| Crystal | Space group | Theory | Result |
|---|---|---|---|
| C₁₆H₁₅NO₈ | P1̄, No. 2 | r2SCAN+rVV10 | unit cell volume 698.4 Å³; number of formula units Z 2 |
| NbGaSr₂O₆ | I4/m, No. 87 | PET-OMAD-S (machine-learned potential) | unit cell volume (Z = 2) 243.3 Å³; volume per atom 12.17 Å³ |
| Na₃KC₄N₄ | Pm, No. 6 | DFT-PBEsol | unit cell volume 347.8 Å³; number of formula units Z 1 |
| AlIn₂As₂Sb | Cm, No. 8 | PET-OMat-S (machine-learned potential) | unit cell volume 354.0 Å³; number of formula units Z 2; volume per atom 29.50 Å³ |
| Ga₂In₂SbP₃ | Cmm2, No. 35 | DFT-r2SCAN | unit cell volume 400.6 Å³; number of atoms in the cell 16 |
| PbTa₂ | I4/mmm, No. 139 | TM | unit cell volume (6 atoms) 117.3 Å³ |
| CoW₂B₂ | Immm, No. 71 | DFT-PBEsol | unit cell volume (Z = 2) 101.0 Å³; volume per atom 10.10 Å³ |
| Rh5Sn | C2/m | PET-OMat-S (machine-learned potential) | unit cell volume 180.3 Å³; number of formula units Z 2; volume per atom 15.02 Å³ |